DFT results

- tetragonal Cu<sub>4</sub>Au<sub>3</sub>Al [P4/mmm]: r2SCAN states at the Fermi level per eV per atom of its element (Cu 3d) 0.097, states at the Fermi level per eV per atom of its element (Au 5d) 0.074, states at the Fermi level per eV per atom of its element (Al 3p) 0.27
- tetragonal FeRuIr<sub>2</sub> [I4/mmm]: r2SCAN states at the Fermi level per eV per atom of its element (Fe 3d) 0.65, states at the Fermi level per eV per atom of its element (Ru 4d) 1.09, states at the Fermi level per eV per atom of its element (Ir 5d) 0.75
- orthorhombic YRh<sub>4</sub>Ge<sub>2</sub> [Pnma]: r2SCAN states at the Fermi level per eV per atom of its element (Y 4d) 0.21, states at the Fermi level per eV per atom of its element (Rh 4d) 0.47, states at the Fermi level per eV per atom of its element (Ge 4s) 0.019, states at the Fermi level per eV per atom of its element (Ge 4p) 0.15
- orthorhombic La<sub>8</sub>In<sub>2</sub>Ga [Immm]: r2SCAN states at the Fermi level per eV per atom of its element (La 5d) 1.16, states at the Fermi level per eV per atom of its element (La 4f) 0.12, states at the Fermi level per eV per atom of its element (In 5s) 0.036, states at the Fermi level per eV per atom of its element (In 5p) 0.25, states at the Fermi level per eV per atom of its element (Ga 4s) 0.018, states at the Fermi level per eV per atom of its element (Ga 4p) 0.38
- monoclinic Rh<sub>2</sub>Pd<sub>3</sub>Pt<sub>2</sub> [C2/m]: r2SCAN states at the Fermi level per eV per atom of its element (Rh 4d) 1.28, states at the Fermi level per eV per atom of its element (Pd 4d) 0.72, states at the Fermi level per eV per atom of its element (Pt 5d) 0.94
- BaPd3Te2 [C2/m]: r2SCAN states at the Fermi level per eV per atom of its element (Ba 5d) 0.24, states at the Fermi level per eV per atom of its element (Pd 4d) 0.45, states at the Fermi level per eV per atom of its element (Te 5s) 0.021, states at the Fermi level per eV per atom of its element (Te 5p) 0.50
- tetragonal Zr<sub>3</sub>In [I4/mmm]: r2SCAN states at the Fermi level per eV per atom of its element (Zr 4d) 0.86, states at the Fermi level per eV per atom of its element (In 5s) 0.049, states at the Fermi level per eV per atom of its element (In 5p) 0.42
- BaMgAgSb2 [I-4m2]: r2SCAN+rVV10 states at the Fermi level per eV per atom of its element (Ba 5d) 0.22, states at the Fermi level per eV per atom of its element (Ag 4d) 0.10, states at the Fermi level per eV per atom of its element (Sb 5s) 0.026, states at the Fermi level per eV per atom of its element (Sb 5p) 0.66